Calculated properties

- tetragonal BiVTeO₆ [P4̄2₁m, tetragonal]: r²SCAN conventional cell volume 251.5 Å³, number of atoms in the cell 18
- rhombohedral LaNd₂O₄ [R3̄m, rhombohedral]: r²SCAN unit cell volume (hexagonal axes) 339.4 Å³, number of atoms in the cell 21
- rhombohedral Ba₂NF [R3̄m, rhombohedral]: vdW-DF2 unit cell volume (hexagonal axes) 294.1 Å³, number of formula units Z 3
- orthorhombic Sc₂ZrSiO₄(AsO₄)₂ [Imma, orthorhombic]: r²SCAN unit cell volume 817.9 Å³, number of formula units Z 4
- YZrPb [P4/nmm]: SevenNet-0 (machine-learned potential) unit cell volume 163.9 Å³, number of atoms in the cell 6
- Ba2Sr2BeO5 [P-1]: r²SCAN volume of the unit cell (80 atoms) 1306 Å³
- orthorhombic BaSrAu₄Al₂Sn₂ [Imma, orthorhombic]: r²SCAN unit-cell volume 950.2 Å³, number of formula units Z 4
- K3RbAg2Bi2 [Pm]: GGA-PBEsol unit-cell volume (8 atoms) 284.6 Å³, volume per atom 35.58 Å³
- tetragonal MnFeAs [P4/nmm, tetragonal]: PET-OMat-S (machine-learned potential) unit-cell volume (Z = 2) 81.83 Å³, volume per atom 13.64 Å³
- rhombohedral La₄Ge₃S₁₂ [R3c, rhombohedral]: r²SCAN unit cell volume (hexagonal axes, 114 atoms) 2709 Å³, volume per atom 23.76 Å³
- rhombohedral CdHg₂ZnTe₄ [R3m, rhombohedral]: GGA-PBEsol unit cell volume (hexagonal axes) 788.0 Å³, number of formula units Z 3
- antiperovskite Na₃SeH: r²SCAN unit cell volume 91.02 Å³, number of formula units Z 1
- orthorhombic Sb₂S₃ [Pnma, orthorhombic]: PET-OMAD-S+D3(BJ) (machine-learned potential) unit cell volume 435.3 Å³, number of atoms in the cell 20
- orthorhombic N₃S₄Br [Cmcm, orthorhombic]: r2SCAN+D4 cell volume V 663.7 Å³, number of formula units Z 4, volume per atom 20.74 Å³
- NaSbS2 [Pm]: r2SCAN+rVV10 cell volume V 93.96 Å³, number of formula units Z 1
- orthorhombic CdZnS₂ [Pna2₁, orthorhombic]: r²SCAN volume of the conventional unit cell 356.6 Å³, number of formula units Z 4, volume per atom 22.28 Å³
- CrAl [Pm-3m]: DFT-LDA (remark: not the ground state) unit cell volume 26.09 Å³, number of atoms in the cell 2, volume per atom 13.04 Å³
- rhombohedral SrAg₃ [R3̄m, rhombohedral]: HSE12s unit cell volume (hexagonal axes, 12 atoms) 313.7 Å³
- rhombohedral GaVO₃ [R3̄, rhombohedral]: r2SCAN+rVV10 cell volume V (hexagonal axes, Z = 6) 294.3 Å³
- triclinic TeI [P1̄, triclinic]: PET-OMAD-S+D3(BJ) (machine-learned potential) cell volume V 266.6 Å³, number of formula units Z 4
- hexagonal CoMg₇Zn [P6̄, hexagonal]: GGA-PBEsol unit cell volume (9 atoms) 172.7 Å³
- rhombohedral NbMoCN [R3m, rhombohedral]: PET-OMAD-S (machine-learned potential) unit cell volume (hexagonal axes) 126.3 Å³, number of atoms in the cell 12, volume per atom 10.52 Å³
- monoclinic RbSbOF₄ [P2₁/m, monoclinic]: r2SCAN+rVV10 unit cell volume 216.3 Å³, number of formula units Z 2
- trigonal AlYO₃ [P3m1, trigonal]: GGA-PBE unit-cell volume 63.13 Å³, number of formula units Z 1